Computed values

AsGa6P5 (P3m1, #156) by PET-MAD-S 1.6 (machine-learned potential) -> volume of the conventional unit cell (12 atoms) 247.5 Å³, volume per atom 20.62 Å³
BaO6PbTi2 (P4/mmm, #123) by MACE-MPA-0 (machine-learned potential) -> unit cell volume 128.5 Å³, number of formula units Z 1, volume per atom 12.85 Å³
Ga2NP (P-4m2, #115) by PBE -> unit cell volume (4 atoms) 63.88 Å³
N4VW3 (Pm, #6) by r²SCAN -> unit-cell volume 91.95 Å³, number of formula units Z 1, volume per atom 11.49 Å³
MgO5Zn4 (I-4m2, #119) by PET-OMat-S (machine-learned potential) -> volume of the unit cell (20 atoms) 247.2 Å³
KLaO6Ti2 (Pmm2, #25) by SevenNet-l3i5 (machine-learned potential) -> unit cell volume (10 atoms) 123.5 Å³, volume per atom 12.35 Å³
CuRbSe3Zr (Cmcm, #63) by HSEsol -> volume of the unit cell (Z = 4) 592.3 Å³, volume per atom 24.68 Å³
B3AlN2As2 (Cm) by PET-OMat-S (machine-learned potential) -> unit-cell volume (Z = 2) 179.3 Å³
H4MgSr (Cmc2_1, #36) by rev-vdW-DF2 -> cell volume (Z = 4) 295.7 Å³
KO8RbRe2 (C2/m, #12) by r²SCAN -> unit-cell volume 446.4 Å³, number of atoms in the cell 24
HoPdBi (F-43m) by PET-OMat-S (machine-learned potential) -> unit-cell volume (12 atoms) 302.5 Å³
Ca2CoNi2 (C2/m, #12) by HSE06 (remark: not the ground state) -> unit cell volume (10 atoms) 189.6 Å³
Cd4MgS4Se (R3m, #160) by PBEsol+D3 -> volume of the unit cell (hexagonal axes) 725.7 Å³, number of atoms in the cell 30
SiW8Zn (P4/nmm, #129) by r²SCAN -> cell volume V 306.0 Å³, number of atoms in the cell 20
zinc blende BeS by r2SCAN+rVV10 -> unit cell volume 114.7 Å³, number of atoms in the cell 8
BiS2Tl (R-3m, #166) by LDA -> cell volume V (hexagonal axes) 308.7 Å³, number of formula units Z 3
rock-salt RbF (Fm-3m) by PBE -> unit cell volume 187.5 Å³, number of formula units Z 4, volume per atom 23.43 Å³
InGa3NAs3 (Pm) by MS-PBEl -> volume of the unit cell (8 atoms) 168.7 Å³
Au4Ni (I4/mmm, #139) by r²SCAN -> volume of the conventional unit cell (10 atoms) 160.9 Å³
In2O6SbSc (R3, #146) by PBEsol -> unit-cell volume (hexagonal axes, Z = 6) 779.6 Å³
AuPbRbS2 (Cmme, #67) by r2SCAN+rVV10 -> unit cell volume (20 atoms) 597.0 Å³
Mg3Se4Zn (P-43m, #215) by PBEsol -> conventional cell volume 201.6 Å³, number of formula units Z 1
GaP2Sb (Ima2, #46) by PET-MAD-S 1.6 (machine-learned potential) -> cell volume (32 atoms) 720.5 Å³, volume per atom 22.52 Å³
BiNbO6Sr2 (P4/mmm, #123) by PBE -> volume of the unit cell (10 atoms) 160.7 Å³
CdPb4Se2Te3 (R3m, #160) by PBEsol -> cell volume (hexagonal axes, 30 atoms) 899.5 Å³, volume per atom 29.98 Å³
Cs2O (R-3m, #166) by PBE -> conventional cell volume (hexagonal axes) 351.9 Å³, number of atoms in the cell 9
AgCd2InS4 (Pmn2_1, #31) by r2SCAN+rVV10 -> unit cell volume 394.7 Å³, number of formula units Z 2
La2InSn3Al4 (Amm2) by HSE06 -> unit cell volume 496.2 Å³, number of atoms in the cell 20, volume per atom 24.81 Å³
Al2STe2 (Imm2, #44) by r²SCAN -> volume of the conventional unit cell (Z = 2) 296.3 Å³
Al2H8KRb (Cmmm, #65) by rVV10 -> unit cell volume (24 atoms) 291.2 Å³, volume per atom 12.13 Å³
Mo3N2 (R-3m, #166) by SevenNet-0 (machine-learned potential) -> conventional cell volume (hexagonal axes) 171.0 Å³, number of atoms in the cell 15, volume per atom 11.40 Å³
CaCuGe3 (Cmmm) by r²SCAN -> conventional cell volume (Z = 4) 384.0 Å³